Simulation summary

B1 cadmium(II) selenide / LDA / DOS near E_F (about ±0.2 eV) 0.318 states/eV per atom / average electron speed at the Fermi level 4.575 10⁵ m/s